Computed values

When CoRh3Al4 (space group P4/mmm) is calculated with r²SCAN, the convex hull distance ΔE_hull is 2 meV/atom, the E_coh per atom is 5.43 eV/atom, the density of states at the Fermi level is 0.23 per eV per atom, the band-structure Sommerfeld coefficient γ_band is 4.40 mJ/(mol K²) and the mass per unit volume is 7.73 g cm⁻³.
We ran r²SCAN on Y₈PtIn₂ (space group #12) and found that its convex hull distance ΔE_hull is 88 meV/atom, its E_coh per atom is 4.42 eV/atom, its density of states at the Fermi level is 0.86 per eV per atom, its band-structure Sommerfeld coefficient γ_band is 22.3 mJ/(mol K²), its mass per unit volume is 5.96 g cm⁻³ and its formation energy E_f calculated with spin–orbit coupling (SOC) is -0.473 eV/atom.
We ran r²SCAN on ZrCo4Rh (space group F-43m) and found that its convex hull distance ΔE_hull is 46 meV/atom, its E_coh per atom is 5.26 eV/atom, its density of states at the Fermi level is 0.62 per eV per atom, its band-structure Sommerfeld coefficient γ_band is 8.76 mJ/(mol K²) and its mass per unit volume is 9.21 g cm⁻³.
When amorphous Al64Na26Si10 oxide is calculated with r²SCAN+rVV10 (remark: a learned potential made the glass), the lattice vibrational entropy at 300 K is 1.92 k_B per atom and the zero-point energy per atom is 85.3 meV/atom.
We ran r²SCAN on CaAg₄In₂Ga (space group #166) and found that its convex hull distance ΔE_hull is 136 meV/atom, its E_coh per atom is 2.77 eV/atom, its density of states at the Fermi level is 0.36 per eV per atom, its band-structure Sommerfeld coefficient γ_band is 6.72 mJ/(mol K²) and its mass per unit volume is 7.64 g cm⁻³.
When YMgZn₁₁ (space group #12) is calculated with r²SCAN, the convex hull distance ΔE_hull is 60 meV/atom, the E_coh per atom is 1.88 eV/atom, the density of states at the Fermi level is 0.19 per eV per atom, the band-structure Sommerfeld coefficient γ_band is 5.7 mJ/(mol K²) and the mass per unit volume is 6.79 g cm⁻³.
We ran r²SCAN on La₃IrGa (space group #12) and found that its convex hull distance ΔE_hull is 99 meV/atom, its E_coh per atom is 4.94 eV/atom, its density of states at the Fermi level is 0.94 per eV per atom, its band-structure Sommerfeld coefficient γ_band is 11.05 mJ/(mol K²), its mass per unit volume is 7.66 g cm⁻³ and its formation energy E_f calculated with spin–orbit coupling (SOC) is -0.574 eV/atom.
We ran r²SCAN+rVV10 on In(TeO₃)Cl (space group #14) and found that its phonon entropy Sph(50 K) is 14.4 J/(mol K), its phonon entropy Sph(100 K) is 46.2 J/(mol K), its phonon entropy Sph(200 K) is 105.0 J/(mol K), its phonon entropy Sph(298 K) is 150.0 J/(mol K), its phonon entropy Sph(600 K) is 243.0 J/(mol K) and its phonon entropy Sph(1000 K) is 316.8 J/(mol K).
When TiSn₂Se₆ (space group #12) (-3% (001) biaxial strain) is calculated with PBEsol+DMFT, the electronic specific heat coefficient Cel/T is 4.743 mJ/(mol K²).
When Cu₂InAlSe₄ (space group #82) is calculated with GGA-PBEsol, the lowest q = 0 optical phonon frequency ν_opt (minus sign if imaginary) is 55.95 cm⁻¹, the average linear CTE at 300 K is 6.852 ppm/K, the Grüneisen γ(300 K) is 0.816, the CP(T = 300 K) is 188.40 J/(mol K) and the entropy at 298.15 K is 291.28 J/(mol K).
When NbNi2 (space group I4/mmm) is calculated with PBEsol+DMFT, the electronic specific heat coefficient Cel/T is 4.608 mJ/(mol K²).
We ran r²SCAN on HoAsS (space group Pnma) and found that its phonon entropy Sph(50 K) is 9.3 J/(mol K), its phonon entropy Sph(100 K) is 32.4 J/(mol K), its phonon entropy Sph(200 K) is 72.0 J/(mol K), its phonon entropy Sph(298 K) is 99.0 J/(mol K), its phonon entropy Sph(600 K) is 149.4 J/(mol K) and its phonon entropy Sph(1000 K) is 187.2 J/(mol K).
We ran GGA-PBEsol on Mo₆IrPt (space group #200) and found that its average linear CTE at 300 K is 6.799 ppm/K, its Grüneisen γ(300 K) is 2.270, its CP(T = 300 K) is 198.08 J/(mol K) and its entropy at 298.15 K is 281.28 J/(mol K).
We ran r²SCAN on ZrNi3Si2 (space group C2/m) and found that its convex hull distance ΔE_hull is 0.0 meV/atom, its E_coh per atom is 5.60 eV/atom, its density of states at the Fermi level is 0.51 per eV per atom, its band-structure Sommerfeld coefficient γ_band is 7.26 mJ/(mol K²) and its mass per unit volume is 6.89 g cm⁻³.
When a-(ZrO₂)₀.₆₈₃(Ta₂O₅)₀.₁₆₂(SiO₂)₀.₁₂(Nb₂O₅)₀.₀₃₆ is calculated with r²SCAN+rVV10 (remark: a learned potential made the glass), the lattice vibrational entropy at 300 K is 2.26 k_B per atom and the zero-point energy per atom is 73.3 meV/atom.
When Zr₂O (space group #164) is calculated with GGA-PBEsol, the entropy at 298.15 K is 78.63 J/(mol K).
When PdIn (space group R-3m) is calculated with GGA-PBEsol, the average linear CTE at 300 K is 17.40 ppm/K, the Grüneisen γ(300 K) is 3.007, the CP(T = 300 K) is 51.46 J/(mol K) and the entropy at 298.15 K is 89.40 J/(mol K).
We ran PBEsol+DMFT on the (112̄0) surface plane of MgVN₂ (space group #166) (t_film = 5.8 Å) and found that its electronic specific heat coefficient Cel/T is 9.796 mJ/(mol K²).
We ran r²SCAN on NiPd₄Pt₄ (space group #139) and found that its convex hull distance ΔE_hull is 38 meV/atom, its E_coh per atom is 4.90 eV/atom, its density of states at the Fermi level is 1.18 per eV per atom, its band-structure Sommerfeld coefficient γ_band is 24.93 mJ/(mol K²), its mass per unit volume is 15.86 g cm⁻³ and its formation energy E_f calculated with spin–orbit coupling (SOC) is -0.033 eV/atom.
When NiPdGaF₆ (space group #15) is calculated with r²SCAN+U, the heat capacity at constant volume (50 K) is 41.4 J/(mol K), the heat capacity at constant volume (100 K) is 92.7 J/(mol K), the heat capacity at constant volume (200 K) is 160.2 J/(mol K), the heat capacity at constant volume (298 K) is 189.0 J/(mol K), the heat capacity at constant volume (600 K) is 214.2 J/(mol K) and the heat capacity at constant volume (1000 K) is 220.5 J/(mol K).
We ran r²SCAN on Ba₅SrAg₃ (space group #12) and found that its convex hull distance ΔE_hull is 89 meV/atom, its E_coh per atom is 2.39 eV/atom, its density of states at the Fermi level is 0.97 per eV per atom, its band-structure Sommerfeld coefficient γ_band is 20.52 mJ/(mol K²) and its mass per unit volume is 4.36 g cm⁻³.
We ran PBEsol+DMFT on FeIr8 (space group I4/mmm) (+3% biaxial strain in the (001) plane, other dimensions held) and found that its electronic specific heat coefficient Cel/T is 37.620 mJ/(mol K²).
When a (100) film of Ti2In5 (about 10 Å thick, with Ga for the outermost In) is calculated with PBEsol+DMFT, the electronic specific heat coefficient Cel/T is 22.918 mJ/(mol K²).
We ran r²SCAN on Sr₃ZnSn₃ (space group #12) and found that its convex hull distance ΔE_hull is 32 meV/atom, its E_coh per atom is 3.06 eV/atom, its density of states at the Fermi level is 0.17 per eV per atom, its band-structure Sommerfeld coefficient γ_band is 2.87 mJ/(mol K²), its mass per unit volume is 5.20 g cm⁻³ and its formation energy E_f calculated with spin–orbit coupling (SOC) is -0.689 eV/atom.